crystal, symmetry, functional, result
Al3CoSc, Pnma, r2SCAN, Sc 3d contribution to N(EF) in states per eV per Sc atom 0.58; Co 3d contribution to N(EF) in states per eV per Co atom 0.65; Al 3p contribution to N(EF) in states per eV per Al atom 0.23
Ba4Ti11O26, P1, r2SCAN, E_form -3.37 eV per atom